Computed values

crystal	space group	method	result
PbSnS2	R-3m	GGA-PBE	cell volume (hexagonal axes) 312.6 Å³; number of formula units Z 3
BaAg2Ge2	I4/mmm	GGA-PBEsol	unit cell volume 221.2 Å³; number of atoms in the cell 10
ScAlGaN₃	Cm	GGA-PBEsol	conventional cell volume 287.1 Å³; number of atoms in the cell 24
CrAt3	P63/mcm	r2SCAN+rVV10	unit cell volume 303.9 Å³; number of atoms in the cell 8
KCu₂NbS₄	Ama2	r2SCAN+rVV10	unit cell volume 729.3 Å³; number of formula units Z 4
YZn₄Ga	Cmmm	PET-OMat-S (machine-learned potential)	volume of the conventional unit cell (12 atoms) 210.1 Å³
Nb₃Mo₂Pd	P4/mmm	PET-MAD-S 1.6 (machine-learned potential)	volume of the conventional unit cell 100.6 Å³; number of formula units Z 1
Ba₂PbAs₂	Cmc2₁	GGA-PBEsol	conventional cell volume 665.7 Å³; number of atoms in the cell 20
InGaAlSb3	Cm	GGA-PBE	unit-cell volume 772.0 Å³; number of atoms in the cell 24
Ti₄FeSi₃	I4/mcm	r²SCAN	unit cell volume (Z = 4) 458.9 Å³; volume per atom 14.34 Å³
Ag3TeF8	C222	r²SCAN	cell volume 446.9 Å³; number of formula units Z 2
Cu6Ga	R-3	r²SCAN	unit-cell volume (hexagonal axes, Z = 3) 250.5 Å³
Cs2SrP4O12	I-4	r²SCAN	cell volume 646.8 Å³; number of formula units Z 2
Zr₄Ta₄SiGe₃	Pm	r²SCAN	conventional cell volume 220.1 Å³; number of formula units Z 1
GaSbI	P3̄m1	PBE+D3(BJ)	conventional cell volume (Z = 2) 173.6 Å³
YLu₅Ru₄Ni₂	I4/mmm	HISS	unit cell volume (24 atoms) 440.7 Å³
Hf₃Ti₂S₅Se₅	Cm	rVV10	volume of the conventional unit cell 697.2 Å³; number of atoms in the cell 30
Z-phase TaCrN	-	LDA	unit cell volume 64.15 Å³; number of formula units Z 2
BaMg2Cl6	P-31m	r²SCAN	unit-cell volume 246.2 Å³; number of atoms in the cell 9; volume per atom 27.35 Å³
CuCo₃O₆	R3	GGA-PBE	unit cell volume (hexagonal axes) 269.1 Å³; number of formula units Z 3; volume per atom 8.970 Å³
GaAlBP₃	P3m1	GGA-PBEsol	volume of the conventional unit cell (6 atoms) 103.7 Å³
FeCo3Ni	Cm	PET-OMat-S (machine-learned potential)	cell volume V (10 atoms) 110.1 Å³; volume per atom 11.01 Å³
SnCSi₆	Pmm2	HSEsol	unit cell volume (Z = 1) 145.0 Å³
SnTe3	P4/mmm	MS-PBEl	unit cell volume (4 atoms) 127.0 Å³
CaRuRhP₂	I4̄m2	LAK	unit-cell volume (Z = 2) 161.0 Å³
ZnSiN₂	R3m	PET-OMAD-S+D3(BJ) (machine-learned potential)	volume of the conventional unit cell (hexagonal axes) 123.1 Å³; number of atoms in the cell 12
BaZnIn	C2/m	r2SCAN+SOC	conventional cell volume (Z = 4) 353.7 Å³
ScCdPt₄	F4̄3m	GGA-PBEsol	conventional cell volume 410.1 Å³; number of formula units Z 4
Ta₆CN₅	P6̄m2	r²SCAN	volume of the unit cell 130.5 Å³; number of formula units Z 1; volume per atom 10.87 Å³
CoAl(BO₃)₂	R3̄	r2SCAN+U	unit-cell volume (hexagonal axes) 236.7 Å³; number of atoms in the cell 30
AgAu₂RhO₄	C2/m	GGA-PBEsol	conventional cell volume (Z = 2) 221.1 Å³
ZnBe₃Se₄	Pmm2	r2SCAN+rVV10	unit cell volume (8 atoms) 146.5 Å³